First-principles data

MnPtTe2 (P-3m1) by PBE => net moment 0.00 μB/formula unit
K2NaMn2O4 (Fddd) by PBE+U (remark: another spin order may be lower) => net moment 9.0 μB/formula unit
BaEuIrZn6 (P3m1) by r2SCAN+SOC (remark: another spin order may be lower) => net moment 7.00 μB/formula unit
PdP3 (Im-3) by r2SCAN => net moment 0.00 μB/formula unit
Ni7IrTa4Te8 (Cm) by r2SCAN+rVV10 => net moment 0.00 μB/formula unit
gallium monosulfide (GaS) (R3m) by HSE06+D3 => net moment 0.00 μB/formula unit
Y3Au3Sb4 (I-43d) by r2SCAN => net moment 0.00 μB/formula unit
Ca3Cr2O6 (I4/mmm) by r2SCAN => net moment 0.00 μB/formula unit
Y2Te3 (Fddd) by r2SCAN => net moment 0.00 μB/formula unit
rock-salt BaTe (Fm-3m) by r2SCANh => net moment 0.00 μB/formula unit
BaAuSnBi (Cmcm) by r2SCAN+rVV10 => net moment 0.00 μB/formula unit
RuFeCoGa (F-43m) by v2-sregTM => net moment 4.32 μB/formula unit
YMnGa4 (Pmma) by r2SCAN => net moment 0.00 μB/formula unit
NaCdSb (F-43m) by r2SCAN => net moment 0.00 μB/formula unit
Y4Sn2C (I4/mmm) by r2SCAN => net moment 0.00 μB/formula unit
GdP5 (P21/m) by TASK (remark: other calculations of this phase find no net moment) => net moment 7.00 μB/formula unit